Computed values

We ran LAK on CoMgF₄ (Cmmm) (remark: another spin order may be lower) and found that its total spin moment is 3.0 μB/formula unit.